r2SCAN predicts that Cr5Co7Ga4 (space group P-43m) has a density of 8.47 g/cm3, an E_coh per atom of 3.91 eV atom⁻¹ and a D(E_F) of 0.59 per eV per atom.

MS-B86bl gives SnHfZn2O6 (space group R3) (periodic 1/1 multilayer) (remark: doubtful) a harmonic mean of the directional hole effective masses of 3.513 m_0.

HSE06 gives NiInCr4Se8 (space group F-43m) a calculated band gap of 1.02 eV.

r2SCAN gives Pd3SbTe (space group Pmc2_1) an unscreened Drude ħω_p of 3.62 eV, a smallest principal Drude plasma energy ħω_p of 2.58 eV, a position of the lowest plasmon resonance of 15.24 eV, a −Re(ε)/Im(ε) at a wavelength of 633 nm of 0.22, a solar absorptivity of the opaque material of 39 % and a luminous transmittance T_lum for a 10 nm thin film of 28 %.